Calculations on RhNbTa2 [P4/mmm] with r²SCAN yield a cell volume V of 66.95 Å³ and a number of atoms in the cell of 4.

With r²SCAN, we obtain for Cu2CaSi2 [I4/mmm] a cell volume V of 160.5 Å³ and a number of atoms in the cell of 10.

Calculations on Fe2LaC2 [I4/mmm] with MACE-MPA-0 (machine-learned potential) yield a cell volume V (10 atoms) of 124.0 Å³.

Calculations on Cu2LiO3 [Immm] with r²SCAN yield a cell volume V of 104.8 Å³ and a number of formula units Z of 2.

With PBEsol, we obtain for W2Ru2CN [I-4m2] a cell volume V (Z = 2) of 141.2 Å³.

With r²SCAN, we obtain for Cu5Si [P-62m] a cell volume V of 69.09 Å³ and a number of formula units Z of 1.

With PBEsol, we obtain for AlAs2GaN4 [I-4] a cell volume V of 207.5 Å³ and a number of formula units Z of 2.

Calculations on GaCuBaP2 [P2_1/c] with r²SCAN yield a cell volume V (20 atoms) of 425.8 Å³.